Simulation summary

Within PET-MAD-S 1.6 (machine-learned potential), Zr3Sc (space group Pm-3m) (+1.12% shear strain between [110] and [001]) is found to have an energy relative to the unstrained structure of 0.284 meV per atom and a shear stress τ of 0.386 GPa.